DFT results

formula  space group  system  theory  magnetization M [μB/atom]  measured
LaPuCd₂Sb₂O₂  P4mm, No. 99  -  r2SCAN  0.00  -
NaAg₂PtCl₈  P2/m, No. 10  -  r²SCAN+rVV10  0.00  -
Sc₄Ag₃  I4/mmm, No. 139  -  r2SCAN  0.41  -
Sr2LaFe3O9  P-3m1  -1% biaxial strain in the (0001) plane  PBEsol  0.64  -
CrAlSe₃  Cmc2₁, No. 36  -  LDA  0.60  -
B2 FeRh  Pm-3m  -  r2SCAN  2.20  saturation moment per atom 1.85 μB (CsCl-type, polycrystal, 52.0 at.% Rh; high-temperature ferromagnetic phase, extrapolated to 0 K, magnetization)
MgFeAs  P4/nmm  -  r2SCAN  0.00  -
RbW₃Cl₉  P3̄, No. 147  -  r²SCAN+U  0.00  -